DFT results

We ran r2SCAN meta-GGA on CaLaNi4 (F-43m) and found that its electronic density of states at the Fermi level N(E_F) is 0.95 per eV per atom.

We ran HSE06 + SOC on hole transport in (NH₄)₂SrFe(CN)₆·2H₂O (C2/c) (remark: The holes are so heavy that they may hop rather than move in bands, which the calculation assumes) and found that its max. power factor/τ (T = 300 K) is 2.7 ×10¹⁰ W/(m K² s), its max. power factor/τ (T = 600 K) is 3.0 ×10¹⁰ W/(m K² s) and its max. power factor/τ (T = 900 K) is 2.7 ×10¹⁰ W/(m K² s).

When CoRuS4 (P21/c) is calculated with r2SCAN + SOC, the total spin magnetisation (μ₀M_spin) is 0.13 T.

We ran r2SCAN meta-GGA on F6 Li1 Pu1 (R-3) and found that its E_form is -3.4 eV per atom.